Calculated properties

[r²SCAN] Cr1 Ge1 Nb1 [Pnma, #62]: principal component of the electric field gradient at the niobium site = 3.16 ×10²¹ V/m², Nb quadrupolar asymmetry parameter ηQ = 0.79, modulus of the niobium nuclear quadrupole coupling e²Qq/h = 24.5 MHz, highest Nb NQR frequency = 3.87 MHz, principal component of the electric field gradient at the chromium site = 2.15 ×10²¹ V/m², Cr quadrupolar asymmetry parameter ηQ = 0.46